Computed values

When Nb3Cu2 (I4/mmm) (on the lattice of V3Cu2) is calculated with r2SCAN (remark: doubtful), the Drude plasma energy (along c) is 5.421 eV.